Simulation summary

* trigonal BaMgBiH(11-20) slab in P3m1, No. 156, 7.2 Å film: HSE06 distance between the film's outermost nuclei 6.681 Å, shortest distance between two atoms 1.797 Å
* tetragonal Zr5NiZn4 in P4/mmm, No. 123, +1.6% biaxial strain in the (001) plane: r2SCAN volume 18.1 Å³ per atom
* RhSbSe in P213: r2SCAN electron density of states mass 5.1 m_e, effective density of conduction states at 300 K 2.9e+20 per cm³, distance to the next conduction band 0.00 eV, hole mass 0.39 m_e, hole density of states mass 2.1 m_e, effective density of valence states at 300 K 7.5e+19 per cm³
* tetragonal K2TlCd2F7 in I4/mmm, No. 139: HSE06 calculated band gap 5.77 eV
* orthorhombic AgZnIn2 in Amm2, No. 38: r2SCAN plasma frequency 8.10 eV, rms Fermi velocity 13.1 ×10⁵ m/s, resistivity times mean free path 10.2 ×10⁻¹⁶ Ω m², lowest plasma frequency 7.27 eV, highest plasma frequency 8.76 eV, resistivity times mean free path along best axis 8.76 ×10⁻¹⁶ Ω m²
* tetragonal Y2FeAuC in P4/mmm, No. 123: r2SCAN sizes of spin moments (with spin-orbit coupling, Fe) 2.04 μB
* hexagonal Rb6MnS4 in P6_3mc, No. 186: r2SCAN+rVV10 shifted to the HSE06 gap calculated onset above band gap 0.10 eV, onset of direct absorption at 10 per μm 4.11 eV, direct absorption at 589 nm 0.00 per μm, efficiency of an ideal solar cell 0.5 μm thick by direct absorption 11.1 %
* B2 MgAg in Pm-3m: vdW-DF-cx elastic constant C33 88.3 GPa, elastic constant C44 53.2 GPa, elastic constant C66 53.2 GPa [experiment: C44 49.4 GPa (beta', single crystal, 200 K)]
* α-germanium telluride, B on the Ge site: r2SCAN+rVV10 with HSE06 band edges transition level above valence band (+1/0) 0.32 eV, transition level below conduction band (+1/0) 0.40 eV, transition level above valence band (0/-1) 0.64 eV, transition level below conduction band (0/-1) 0.09 eV
* tetragonal Fe3Pt4Cu in P4/mmm, No. 123: r2SCAN elastic constant (C11) 361 GPa, elastic constant (C12) 108 GPa, elastic constant (C13) 180 GPa, elastic constant (C33) 288 GPa, elastic constant (C44) 103 GPa, elastic constant (C66) 50.7 GPa
* Pnma Bi2S3(100) on P4/nmm LaOF(100): r2SCAN+rVV10 with HSE06 band edges valence offset (film less substrate) 1.00 eV
* orthorhombic LaCo3P2 in Pmmn, No. 59: r2SCAN states at the Fermi level per eV per atom of its element (La 5d) 0.49, states at the Fermi level per eV per atom of its element (La 4f) 0.088, states at the Fermi level per eV per atom of its element (Co 3d) 0.65, states at the Fermi level per eV per atom of its element (P 3p) 0.23
* rhombohedral tantalum disulfide in R-3m, No. 166: r2SCAN+rVV10 vibrational free energy (50 K) 43 meV/atom, vibrational free energy (100 K) 40 meV/atom, vibrational free energy (200 K) 26 meV/atom, vibrational free energy (298 K) 3 meV/atom, vibrational free energy (600 K) -111 meV/atom, vibrational free energy (1000 K) -319 meV/atom
* antifluorite lithium oxide(110) slab: r2SCAN (remark: on (110), C next to Li, H to O) barrier to splitting gaseous CH4 in r2SCAN 0.787 eV, barrier to splitting adsorbed CH4 in r2SCAN 0.91 eV, transition-state energy for splitting CH4 in r2SCAN 0.79 eV, energy of CH4's fragments side by side in r2SCAN 0.75 eV
* trigonal Pb2NH in P-3m1, No. 164: HSE06 calculated band gap 0.00 eV
* Bi(01-12)/Si2CN4(100) interface: r2SCAN+rVV10 shortest distance across 2.31 Å, interface dipole -1.42 eV